We ran r²SCAN on KHg6 (space group Pnma) and found that its energy above hull is 0.0 meV/atom, its cohesive energy is 0.69 eV/atom, its states at Fermi level is 0.28 per eV per atom, its unenhanced Sommerfeld coefficient is 4.69 mJ/(mol K²), its density is 10.28 g/cm³ and its formation energy with spin-orbit coupling is -0.177 eV/atom.
We ran r²SCAN on tetragonal Ni-Rh-Ir compound NiRh12Ir3 (space group P4/mmm) and found that its energy above hull is 18 meV/atom, its cohesive energy is 5.71 eV/atom, its states at Fermi level is 1.11 per eV per atom, its unenhanced Sommerfeld coefficient is 41.9 mJ/(mol K²), its density is 14.22 g/cm³ and its formation energy with spin-orbit coupling is -0.006 eV/atom.
We ran r²SCAN on Hf2ZrAlC4 (space group Pmmm) and found that its lowest optical phonon at the zone centre (negative if imaginary) is 126.0 cm⁻¹, its mean linear thermal expansion coefficient at 300 K is 7.572 10⁻⁶/K, its mean Grüneisen parameter at 300 K is 1.913, its heat capacity at constant pressure at 300 K is 157.76 J/(mol K) and its entropy at 298.15 K is 156.56 J/(mol K).
We ran PBEsol+DMFT on tetragonal Ru-Ir-Cu-Al compound RuIrCuAl(110) (space group P4mm) (4.0 Å thick) and found that its electronic heat capacity coefficient γ is 10.068 mJ/(mol K²).
When tetragonal Hf-Nb-Mo compound Hf4Nb4Mo (space group I4/mmm) is calculated with PBEsol+DMFT, the electronic heat capacity coefficient γ is 37.377 mJ/(mol K²).
When monoclinic Rb5UO5 (rubidium uranium oxide) (space group C2/m) is calculated with r2SCAN+U, the energy above hull is 21 meV/atom, the states at Fermi level is 0.12 per eV per atom, the unenhanced Sommerfeld coefficient is 3.1 mJ/(mol K²), the density is 4.01 g/cm³ and the states at Fermi level with spin-orbit coupling is 0.12 per eV per atom.
When orthorhombic BaRu2Ge2 (barium ruthenium germanide) (space group Fddd) (-1.5% (010) biaxial strain) is calculated with PBEsol+DMFT, the electronic heat capacity coefficient γ is 3.910 mJ/(mol K²).
We ran PBEsol+DMFT on orthorhombic Gd-Pd-In compound GdPd2In (space group Immm) and found that its electronic heat capacity coefficient γ is 5.248 mJ/(mol K²).
When orthorhombic Nb-Rh-In compound NbRh6In5 (space group Cmmm) is calculated with r²SCAN, the energy above hull is 12 meV/atom, the cohesive energy is 4.77 eV/atom, the states at Fermi level is 0.38 per eV per atom, the unenhanced Sommerfeld coefficient is 10.8 mJ/(mol K²) and the density is 10.83 g/cm³.
When cubic Y-Zn-In compound Y2ZnIn (space group Fm-3m) is calculated with r²SCAN, the energy above hull is 38 meV/atom, the cohesive energy is 3.53 eV/atom, the states at Fermi level is 0.68 per eV per atom, the unenhanced Sommerfeld coefficient is 6.44 mJ/(mol K²) and the density is 6.01 g/cm³.
When orthorhombic La-Mg-Ni compound LaMg2Ni (space group Cmcm) is calculated with r²SCAN, the energy above hull is 0.0 meV/atom, the cohesive energy is 3.21 eV/atom, the states at Fermi level is 0.61 per eV per atom, the unenhanced Sommerfeld coefficient is 5.76 mJ/(mol K²) and the density is 4.58 g/cm³.
We ran r²SCAN on PbAc3Ga5O14 (space group P321) and found that its vibrational entropy (50 K) is 55 J/(mol K), its vibrational entropy (100 K) is 166 J/(mol K), its vibrational entropy (200 K) is 368 J/(mol K), its vibrational entropy (298 K) is 534 J/(mol K), its vibrational entropy (600 K) is 881 J/(mol K) and its vibrational entropy (1000 K) is 1162 J/(mol K).
We ran PBEsol+DMFT on TiV2Co6Sn3 (space group Immm) and found that its electronic heat capacity coefficient γ is 127.1 mJ/(mol K²).
We ran a learned potential, harmonic, on a structure that the potential relaxed and DFT didn't on Sr2SiTe2Se2 (space group P21/m) and found that its ratio of the lowest phonon gap's upper edge to its lower (1 if there is no gap) by a learned potential is 1.17, its zero-point energy by a learned potential is 26.7 meV per atom and its vibrational entropy at 298 K by a learned potential is 289.1 J/(mol K).
When a slab cut parallel to the (110) plane of MoP (molybdenum phosphide) (thickness of about 8 Å, with substitution of the outermost P by N) is calculated with PBEsol+DMFT, the electronic heat capacity coefficient γ is 4.912 mJ/(mol K²).
When hexagonal InGaO3 (space group P6_3/mmc) is calculated with PET-OMAD-S (machine-learned potential), the lowest optical phonon at the zone centre (negative if imaginary) is 82.63 cm⁻¹, the mean linear thermal expansion coefficient at 300 K is 6.176 10⁻⁶/K, the thermal expansion coefficient across the c axis at 300 K is 7.362 10⁻⁶/K, the thermal expansion coefficient along the c axis at 300 K is 3.801 10⁻⁶/K, the mean Grüneisen parameter at 300 K is 1.184 and the heat capacity at constant pressure at 300 K is 98.15 J/(mol K).